Calculated properties

Crystal	Symmetry	Functional	Result
monoclinic Mn2Nb3VO12	Pc	r2SCAN+U	electron effective mass along a direction 2° from [10−1] 4.3 m₀; electron effective mass along a direction 10° from [101] 14 m₀
KCuS	Pnma	r2SCAN+rVV10	electron m* (∥ b) 0.24 m₀; electron effective mass along c 1.0 m₀; effective mass of electrons along the crystallographic a axis 1.5 m₀
orthorhombic KNpO3	Pnma	DFT-r2SCAN	electron m* (∥ b) 2.2 m₀; effective mass of electrons along the crystallographic a axis 3.4 m₀; electron effective mass along c 3.7 m₀
C13H12AgN3S2	P-1	r2SCAN+rVV10	electron effective mass at 9° from the normal to the ac plane 1.5 m₀; electron mass 9° off the a-axis 4.9 m₀
monoclinic Rb3IrF7	Cm	DFT-r2SCAN	electron m* (∥ b) 37 m₀
rhombohedral RbBiCo2Cl8	R-3	r2SCAN+U+rVV10	ab-plane effective electron mass 9.0 m₀
triclinic C16H22N2O4S	P1	r2SCAN+rVV10	electron mass 14° off the a-axis 0.69 m₀; electron effective mass at 15° from the normal to the ac plane 3.1 m₀
orthorhombic Co7O2(AsO6)(AsO4)	Imma	r2SCAN+U	effective mass of electrons along the crystallographic a axis 0.41 m₀; electron m* (∥ b) 0.41 m₀; electron effective mass along c 0.43 m₀
monoclinic HgPdS2	C2/c	r2SCAN+rVV10	electron effective mass along a direction 2° from [101] 0.24 m₀; electron m* (∥ b) 0.38 m₀; electron effective mass along a direction 2° from [10−1] 0.75 m₀
β-gallium(II) sulfide	P6_3/mmc	r2SCAN+rVV10	ab-plane effective electron mass 0.48 m₀; electron effective mass along c 0.69 m₀
monoclinic CsBa2PuO6	P2_1/c	DFT-r2SCAN	electron mass 2° off the a-axis 8.4 m₀; electron mass 2° off the ab-plane normal 28 m₀; electron m* (∥ b) 40 m₀
monoclinic C4H4N2OS	P2_1/c	r2SCAN+rVV10	electron m* at 5° relative to the c axis 1.1 m₀; effective mass of conduction electrons along a direction inclined 5° to the reciprocal lattice vector a* 2.7 m₀; electron m* (∥ b) 3.8 m₀
monoclinic Ba3Si2P4	C2/c	r2SCAN+rVV10	electron effective mass along a direction 31° from [10−1] 0.27 m₀; electron m* (∥ b) 0.42 m₀; electron effective mass along a direction 12° from [101] 0.63 m₀
monoclinic C18H24Br4I2S8	C2/m	r2SCAN+rVV10	electron mass 3° off the ab-plane normal 2.1 m₀; electron m* (∥ b) 7.1 m₀; electron mass 3° off the a-axis 14 m₀
triclinic C2H8N4O4Se	P-1	r2SCAN+rVV10	electron effective mass along a direction 7° from [110] 1.6 m₀; electron effective mass along a direction 3° from [1−10] 5.7 m₀; electron mass 3° off the ab-plane normal 9.8 m₀
orthorhombic La3NdO4Se3	Amm2	DFT-r2SCAN	effective mass of electrons along the crystallographic a axis 0.11 m₀; electron m* (∥ b) 2.3 m₀; electron effective mass along c 3.5 m₀